Computed values

When PbSe (lead(II) selenide) [R3m, #160] is calculated with GGA-PBEsol, the minimum optical phonon frequency ω_min at the Γ point (imaginary modes negative) is 17.12 1/cm.
When TaMo2TiSi4 [Pmm2, #25] ([010] axis strained uniaxially by -1.5%) is calculated with PET-OMAD-S (machine-learned potential), the minimum optical phonon frequency ω_min at the Γ point (imaginary modes negative) is 69.55 1/cm.
When Lu2AsBi [R-3m, #166] ((0001) in-plane biaxial strain of +1.2%) is calculated with HISS, the minimum optical phonon frequency ω_min at the Γ point (imaginary modes negative) is 82.56 1/cm.
When O (oxygen) [Cmcm, #63] (at 6 GPa) is calculated with LDA, the minimum optical phonon frequency ω_min at the Γ point (imaginary modes negative) is 180.9 1/cm.